Computed values

crystal, space group, system, functional, result
(111) intermetallic Ti₆PtGa surface, Pm3̄, -, r2SCAN, WF 3.62 eV
LaBiO₂Te, I4mm, -, B3PW91, computed lowest direct bandgap 2.203 eV
EuMoO4, I41/a, -, r2SCAN, slope of ln(magnetic moment) vs. ln(volume) -0.01; hydrostatic bulk modulus 79.9 GPa
intermetallic Fe₃PtNi₄, Pmmm, "neutral v_Fe (site 3 of 3), supercell size: 32 atoms, reference: pure elements", PBEsol, formation energy 1.79 eV
scandium tantalum carbide (ScTa₄C₄), I4/m, -, r2SCAN, magnitude of CQ(Ta) 1185 MHz; position of the highest-frequency peak in the tantalum NQR spectrum 253 MHz; Vzz(C) -0.79 ×10²¹ V/m²; (Vxx − Vyy)/Vzz at the C site 0.25
titanium nickel gallium antimonide (Ti₂Ni₂GaSb), I4̄2d, "(001) slab, terminated by 2 Ni, with Ti beneath, from the bulk band edges", r2SCAN, CBM depth below vacuum 3.93 eV
CaBi2PdO6, R3, -, r2SCAN, εs 40.8
intermetallic Sc₃PtAl₃Sn₂, P6̄2m, -, r2SCAN, Vzz(Sc) -0.65 ×10²¹ V/m²; (Vxx − Vyy)/Vzz at the Sc site 0.49; magnitude of CQ(Sc) 3.44 MHz; position of the highest-frequency peak in the scandium NQR spectrum 0.720 MHz; Vzz(Al) -1.82 ×10²¹ V/m²; (Vxx − Vyy)/Vzz at the Al site 0.11